Computed values

tetragonal BeSnSb2 (I-42d, No. 122) was studied in vdW-DF-cx, where its D_calc equals 5.54 g/cm3 and its DOS at EF equals 0.01 per eV per atom.
Within DFT-r2SCAN, Zn3Ni2Al3S8 (P-4) is found to have a D_calc of 3.66 g/cm3, a ΔE vs. competing phases of 115 meV atom⁻¹, an E_coh of 3.90 eV per atom and a DOS at EF of 0.46 per eV per atom.
Within DFT-r2SCAN, tetragonal TiZr2Zn3 (P4/mmm, No. 123) is found to have a D_calc of 6.830 g/cm3, a nearest-neighbor distance averaged over all atoms of 2.787 Å, a cell length a of 3.245 Å, a unit-cell parameter c of 9.846 Å and an average distance from the Ti site to its 8 nearest neighbors of 2.711 Å.
monoclinic Li3MgScZrN4 (Cm, No. 8) was studied in DFT-r2SCAN, where its D_calc equals 3.79 g/cm3, its ΔE vs. competing phases equals 49 meV atom⁻¹ and its E_coh equals 4.81 eV per atom.
Within r²SCAN+U, monoclinic Al2Ti3O5 (C2/c, No. 15) is found to have a D_calc of 4.51 g/cm3 and a ΔE vs. competing phases of 173 meV atom⁻¹.
Within r²SCAN+rVV10, monoclinic Cd2Zn2TeSe3 (C2, No. 5) is found to have a D_calc of 5.62 g/cm3, a ΔE vs. competing phases of 25 meV atom⁻¹ and an E_coh of 2.78 eV per atom.
Within r²SCAN+rVV10, LiCoGa2 (Fm-3m) is found to have a D_calc of 7.01 g/cm3, a ΔE vs. competing phases of 61 meV atom⁻¹, an E_coh of 3.40 eV per atom and a DOS at EF of 0.50 per eV per atom.
Within DFT-r2SCAN, amorphous Ni56B23Mo21 (remark: a learned potential made the glass) is found to have a material density of 8.74 g/cm3.
Within DFT-r2SCAN, Y3Ni (Pnma) is found to have a D_calc of 5.07 g/cm3, a ΔE vs. competing phases of -11 meV atom⁻¹, an E_coh of 4.46 eV per atom and a DOS at EF of 0.94 per eV per atom.
Within r²SCAN+rVV10, orthorhombic C8H16CuIN2 (C2221, No. 20) is found to have a D_calc of 2.01 g/cm3.
amorphous In81Mg19 oxide was studied in r²SCAN+rVV10 (remark: a learned potential made the glass), where its material density equals 6.40 g/cm3.
tetragonal Al2TiS4 (I-42d, No. 122) was studied in r²SCAN+rVV10, where its D_calc equals 3.03 g/cm3, its ΔE vs. competing phases equals 47 meV atom⁻¹, its E_coh equals 4.87 eV per atom and its DOS at EF equals 0.08 per eV per atom.
RbTa8C4Se8 (P3m1) was studied in DFT-r2SCAN, where its D_calc equals 8.19 g/cm3, its ΔE vs. competing phases equals 11 meV atom⁻¹, its E_coh equals 6.43 eV per atom and its DOS at EF equals 0.26 per eV per atom.
Within r²SCAN+rVV10, TiO2–Al2O3–Ta2O5 glass (74.2 mol% TiO2, 18.2 mol% Al2O3, 7.5 mol% Ta2O5) (remark: a learned potential made the glass) is found to have a material density of 4.32 g/cm3.
Within r²SCAN+rVV10, SiO2–ZnO–P2O5 glass (83.3 mol% SiO2, 12.5 mol% ZnO, 4.2 mol% P2O5) (remark: a learned potential made the glass; the cells have voids) is found to have a material density of 2.42 g/cm3.
cubic Cs2ReCl6 (Fm-3m, No. 225) was studied in r²SCAN+rVV10, where its D_calc equals 4.20 g/cm3, its ΔE vs. competing phases equals -134 meV atom⁻¹ and its E_coh equals 3.65 eV per atom.